compound; space group; functional; result
rhombohedral In4GaAs5; R3m, rhombohedral; TM; volume of the conventional unit cell (hexagonal axes, 30 atoms) 809.3 Å³
TiNbN2; P4/mmm; PBE; cell volume V (Z = 1) 40.85 Å³
PtNiSi2; Pmn21; PET-OMat-S (machine-learned potential); "unit cell volume 110.6 Å³; number of formula units Z 2"
monoclinic TaNb5S8; Pm, monoclinic; r2SCAN; "volume of the conventional unit cell 271.6 Å³; number of atoms in the cell 14"
trigonal MoVN; P3m1, trigonal; r2SCAN+SOC; "unit-cell volume 34.15 Å³; number of formula units Z 1"
tetragonal In3PAs2; I-4m2, tetragonal; MACE-MPA-0 (machine-learned potential); "volume of the conventional unit cell 343.5 Å³; number of formula units Z 2"
Ca3Ga2Sb4; C2/c; HSE06; "volume of the unit cell 1074 Å³; number of formula units Z 4"
Be2GeSiN4; I-42m; r2SCANh; "cell volume V 138.6 Å³; number of formula units Z 2; volume per atom 8.660 Å³"